Q: What does DFT-r2SCAN give for Zr8Ta3SbO26 in P1, triclinic?
A: The volume of the unit cell is 451.1 Å³ and the number of atoms in the cell is 38.

Task: estimate the DFT (LDA) result for Ba3Si2Ge2 in Immm, orthorhombic.
Answer: volume of the unit cell 384.9 Å³ and number of formula units Z 2

Task: estimate the DFT-r2SCAN result for potassium tetrasilicate in C2, monoclinic.
Answer: volume of the unit cell 481.8 Å³, number of atoms in the cell 30 and volume per atom 16.06 Å³

Task: estimate the DFT-r2SCAN result for LaY2HfN4 in P2/m, monoclinic.
Answer: volume of the unit cell (Z = 1) 117.1 Å³